Calculated properties

When K3(AsF6)Cl2 (space group C2/m) is calculated with r²SCAN, the volume is 21.6 Å3/atom.

We ran HSE06 + spin-orbit coupling on rhombohedral NiFeTi2Sb2 (space group R3m) and found that its intrinsic carrier concentration at 900 K is 1e+17 cm⁻³.

We ran HSE06 on Sr on Hf's site next to Y on Hf's site in HfO2 (space group Pca21) and found that its spin magnetic moment in the 0 charge state is 1 μB, its spin magnetic moment in the -1 charge state is 0 μB and its spin magnetic moment in the -3 charge state is 0 μB.

When orthorhombic CaB3O6H (space group Pna21) is calculated with r²SCAN, the upper limit of the energy barrier to polarisation reversal is 226 meV atom⁻¹, the upper bound on the polar well depth is 204 meV atom⁻¹, the upper bound on the ideal switching field is 390 MV/cm and the energy of the nonpolar reference structure relative to the polar phase is 204 meV atom⁻¹.

When monoclinic BeSiAsP (space group Cc) is calculated with HSE06, the computed band gap is 1.71 eV.

We ran mBEEF on Sc2HfZn (space group P4/mmm) and found that its volume is 20.9 Å3/atom.

We ran HSE06 on triclinic ZnBaP2O7 (space group P-1) and found that its computed min. direct gap is 6.51 eV and its computed Eg (with SOC) is 6.51 eV.

We ran r²SCAN on PbTi3O7 (space group P21/m) (-2% uniaxial strain along [100]) and found that its lattice constant a is 6.479 Å, its b-axis length is 3.836 Å, its cell length c is 10.81 Å, its D_calc is 5.774 g/cc, its nearest-neighbor distance averaged over all atoms is 1.913 Å and its minimum first-shell coordination distance d_min of O is 1.761 Å. In the lab, unstrained PbTi3O7 (monoclinic, P21/m) shows a density of 5790 kg/m³.

We ran r2SCAN+rVV10 on monoclinic C4H9Cl3Sn (space group P21/m) (remark: elastically unstable) and found that its D_calc is 2.16 g/cc.

We ran r2SCAN+U on triclinic FeCu3Rb2F12 (space group P1) and found that its occupation n_2p per F atom is 5.7 and its normalized first moment of the occupied F 2p projected density of states about the VBM is -3.21 eV.

When tetragonal Y4SbTe3 (space group I4/mmm) is calculated with r2SCAN+rVV10, the wavelength at the reflectance minimum is 660 nm and the reflectivity at the bottom of the spectral dip is 14 %.

When Mg substituting for La in monoclinic La2SiO5 (space group P21/c) (site 4e, (x, y, z) = (0.01, 0.12, 0.23), μ limit with the lowest defect E_form) is calculated with r2SCAN with HSE06 band edges (remark: further charges may be stable), the ΔHf (EF = E_VBM + Eg/2) is 0.75 eV.

When rhombohedral SnP3 (space group R-3m) is calculated with r²SCAN (remark: metallic, and in good metals electrons carry most of the heat), the electronic thermal conductivity κe at room temperature estimated using the Wiedemann-Franz law is 27 W/(m·K), the B/G is 1.67, the speed of sound (longitudinal) is 4.59 km s⁻¹, the speed of sound (transverse waves) is 2.65 km s⁻¹, the average sound velocity is 2.94 km s⁻¹, the Debye temp. is 316 K and the minimum phonon thermal conductivity is 0.72 W/(m·K).

We ran r²SCAN on Sm3CuSiS7 (space group P63) and found that its average atomic basin volume of samarium from Bader analysis is 17.5 Å^3, its average atomic basin volume of copper from Bader analysis is 12.8 Å^3, its average atomic basin volume of silicon from Bader analysis is 5.3 Å^3 and its average atomic basin volume of sulfur from Bader analysis is 25.8 Å^3.

When (NO2)RuF6 (space group Cmmm) is calculated with r2SCAN+rVV10 shifted to the HSE06 gap, the zero-frequency electronic refractive index is 1.73, the optical dielectric constant is 2.98, the n(589 nm) is 1.76, the long-wavelength Δn is 0.253, the 589 nm birefringence is 0.265 and the Abbe value is 27.

When K vacancy in KBH4 (space group P42/nmc) is calculated with r2SCAN with HSE06 band edges, the transition level ε(+1/−1) measured from the VBM is 2.87 eV and the transition level ε(+1/−1) measured down from the CBM is 4.53 eV.

We ran r²SCAN on rhombohedral ZnRu2Y4 (space group R-3m) and found that its Zn NQCC (absolute value) is 1.23 MHz and its highest NQR transition frequency for Zn is 0.368 MHz.

We ran r2SCAN+rVV10 on C(111) (Fd-3m) on a FeF2(110) (P42/mnm) substrate and found that its shortest nearest-neighbor distance across the interface is 1.45 Å.

When LiHfPd6 (space group P4/mmm) is calculated with r²SCAN, the real part of the relative permittivity at 633 nm is 9.5 and the imaginary relative permittivity (2nk) at 633 nm is 20.

When triclinic V5Ti2Li5O12 (space group P1) is calculated with r2SCAN+U, the average atomic basin volume of lithium from Bader analysis is 2.8 Å^3, the average atomic basin volume of titanium from Bader analysis is 6.9 Å^3, the average atomic basin volume of vanadium from Bader analysis is 8.8 Å^3 and the average atomic basin volume of oxygen from Bader analysis is 12.2 Å^3.

We ran r2SCAN+rVV10 on Ta2MoSe4Te2 (space group P3m1) (+4.5% biaxial strain in the (0001) plane) and found that its εzz (z normal to the (0001) plane) is -1.830 %.

When Ru on Ge's site in diamond-cubic Ge (space group Fd-3m) is calculated with r2SCAN with HSE06 band edges (remark: further charges may be stable), the emission linewidth at room temperature for hole capture by the -1 charge state is 0.23 eV.

When trigonal TiLiKI6 (space group P312) is calculated with r2SCAN+rVV10, the highest NQR transition frequency for I is 155 MHz.

When orthorhombic KCo4P3O12 (space group Pnnm) is calculated with r2SCAN+U, the energy above hull (E_hull) is 2 meV atom⁻¹ and the D_calc is 3.78 g/cc.